DFT results

We ran optPBE-vdW on orthorhombic TaPdGeSi in Pmn21, #31 and found that its cell volume V (Z = 2) is 132.6 Å³. We ran SevenNet-0 (machine-learned potential) on monoclinic AlGa5P4As2 in Cm, #8 and found that its cell volume V is 520.4 Å³, its number of formula units Z is 2 and its volume per atom is 21.68 Å³.